Formula & Symmetry & Functional & Result \\
\hline
Ba2AlO4 & No. 139 & LDA & unit cell volume (14 atoms) 195.9 Å³; volume per atom 13.99 Å³ \\
Nb2Sn & I4/mmm & r2SCAN & volume of the conventional unit cell (Z = 2) 114.8 Å³ \\
Cd2Hg2SeSTe2 & No. 25 & PBE+D4 & volume of the conventional unit cell (8 atoms) 249.8 Å³ \\
Ca6Pd3Au & No. 11 & r2SCAN & unit cell volume 550.4 Å³; number of formula units Z 2; volume per atom 27.52 Å³ \\